compound	space group	method	vibrational entropy at 50 K [J/(mol K)]	vibrational entropy at 100 K [J/(mol K)]	vibrational entropy at 200 K [J/(mol K)]	vibrational entropy at 298 K [J/(mol K)]	vibrational entropy at 600 K [J/(mol K)]	vibrational entropy at 1000 K [J/(mol K)]
BaMg<sub>3</sub>(P<sub>2</sub>O<sub>7</sub>)<sub>2</sub>	P2<sub>1</sub>/c	r2SCAN meta-GGA	18	75	213	339	631	884
LiZnPO<sub>4</sub>	Pna2<sub>1</sub>	r2SCAN meta-GGA	7.7	28.7	74.9	115.5	210.7	291.9